Calculated properties

| Crystal | Space group | Case | Method | Remark | Result |
|---|---|---|---|---|---|
| FeThN2 | #123 | - | r²SCAN | - | net magnetization 0.7 Bohr magnetons per atom |
| MgNbFeAl | #216 | - | r²SCAN | doubtful | hole conductivity effective mass (directional harmonic mean) 0.819 m_e |
| BaSr2F6 | #139 | - | r²SCAN | - | density-of-states mass of conduction electrons 0.60 m_e; N_c at room temperature 1.2e+19 cm^-3; E_CB2 − E_CB1 0.83 eV; hole mass 5.5 m_e; density-of-states mass m_d* for holes 14 m_e; effective valence band density of states (300 K) 1.3e+21 cm^-3 |
| Ba3SrRh2O9 | #164 | - | r²SCAN | - | Rh magnetic moment 0.91 Bohr magnetons |
| InGaSbN | #129 | - | PBEsol | - | lowest Γ-point phonon frequency excluding acoustic modes (imaginary reported as negative) 25.79 1/cm |
| LaPt3Zn2 | #191 | - | r²SCAN | - | plasma frequency 4.89 eV; rms band velocity at the Fermi level 6.56 ×10⁵ m/s; electrical resistivity times electron MFP 14.6 ×10⁻¹⁶ Ω m²; minimum plasma frequency 3.66 eV; ħω_p (max) 6.69 eV; product of bulk resistivity and mean free path (ρ_0λ) along the optimal axis 8.92 ×10⁻¹⁶ Ω m² |
| InYO2 | #194 | - | HSE06 | - | calculated band-gap energy 0.0 eV |
| PtPb4–3C-SiC(100) interface | - | - | r²SCAN | - | interfacial energy 0.98 J/m² |
| Cs3NaIrO6 | #167 | - | r²SCAN | - | band gap pressure coefficient -11.5 meV/GPa; calculated volume deformation potential of the band gap a_V 0.43 eV; calculated a_V (lowest direct gap) 0.26 eV; logarithmic volume derivative of the magnetic moment 0.45; bulk modulus (K) 37.6 GPa |
| SbGa4PAs4 | R3m | - | HSE06 | - | calculated band-gap energy 0.0 eV |
| manganese(II) perrhenate | #12 | - | r²SCAN+SOC | - | Mn orbital magnetic moment (spin quantization axis along b) 0.006 Bohr magnetons; Re orbital magnetic moment (spin quantization axis along b) 0.000 Bohr magnetons |
| Pd2VSe6 | #12 | - | r²SCAN+rVV10 | - | number of electrons in occupied 4d states per Pd atom 8.7; mean energy of the filled palladium 4d states measured from the Fermi level -3.97 eV; number of electrons in occupied 3d states per V atom 3.7; mean energy of the filled vanadium 3d states measured from the Fermi level -1.82 eV; number of electrons in occupied 4p states per Se atom 4.3; mean energy of the filled selenium 4p states measured from the Fermi level -3.13 eV |
| ordered GeSe0.5S0.5 | #160 | at 300 K | r²SCAN+rVV10 | - | median speed of the phonons responsible for heat conduction along the easiest heat-flow direction 1.8 km s⁻¹; median lifetime of heat-carrying phonons along the direction of highest thermal conductivity 2.7 ps |
| CaGa2Sb2O7 | #155 | - | LDA | - | lowest Γ-point phonon frequency excluding acoustic modes (imaginary reported as negative) -98.70 1/cm |
| BiAlF6 | #148 | at 4 GPa | HSE06 | - | lowest Γ-point phonon frequency excluding acoustic modes (imaginary reported as negative) 120.6 1/cm |
| InGaBi | #107 | - | r²SCAN+rVV10 | - | formation energy from the elements 0.1 eV atom⁻¹ |